Calculated properties

At the r²SCAN level, BiNa₄KO₅ in C2/m, no. 12 shows an energy above the convex hull of 36 meV atom⁻¹, an atomisation energy per atom of 3.42 eV atom⁻¹, a mass density of 4.09 g cm⁻³ and a formation energy with SOC of -1.413 eV atom⁻¹.